Computed values

formula  space group  method  result
Fe4Ga2O9  No. 9  r2SCAN+U  cell volume (60 atoms) 600.6 Å³
NiAu2Tl3Bi3  No. 189  r2SCAN meta-GGA  unit cell volume 226.5 Å³; number of formula units Z 1
ordered Mg0.5Zn0.5Se  No. 156  DFT-LDA  unit cell volume 96.15 Å³; number of atoms in the cell 4; volume per atom 24.04 Å³
tetragonal HfO2  -  r2SCAN meta-GGA  unit cell volume (6 atoms) 65.60 Å³; volume per atom 10.93 Å³